First-principles data

rhombohedral YNi2SbO6 (space group R3, rhombohedral) was studied in r2SCAN+U, where its effective hole mass parallel to the ab plane equals 8.2 m_0 and its hole mass parallel to the c-axis equals 6.1 m_0.